Simulation summary

With r2SCAN+rVV10, we obtain for zinc hexathiohypodiphosphate [P-1] a distance to the convex hull of 1 meV per atom, a cohesive energy E_c of 3.42 eV atom⁻¹ and a ρ of 3.05 g/cc. Experimentally, Zn2P2S6 (monoclinic, C2/m) has a density of 3.207 g/cm³ (calculated from lattice parameters, X-ray).
Calculations on La2Co2Al [Cmmm] with DFT-r2SCAN yield an average Bader volume of La of 23.4 Å³, an average Bader volume of Co of 19.2 Å³ and an average Bader volume of Al of 27.2 Å³.
With DFT-r2SCAN, we obtain for Co3Zr2 [Immm] a bare plasma frequency ω_pl of 2.61 eV, a square root of the mean-square Fermi velocity of 2.08 ×10⁵ m/s, a product of resistivity and mean free path of 16.9 ×10⁻¹⁶ Ω m², a lowest Drude plasma frequency of 2.05 eV, a largest principal plasma frequency of 3.26 eV and a ρλ product along the best axis of 12.7 ×10⁻¹⁶ Ω m².
With MACE-MPA-0 (machine-learned potential), we obtain for HfZr3Au4Al4 [Imm2] an isotropic shear modulus μ (Hill approximation) of 55.76 GPa, a VRH Young's modulus of 145.0 GPa, a highest Γ-point phonon frequency of the simulation cell of 324.7 cm-1, a ν (Hill average) of 0.300, a longitudinal wave velocity of the polycrystalline aggregate of 4.410 km s⁻¹ and a transverse wave speed c_T in a polycrystalline solid of 2.356 km s⁻¹.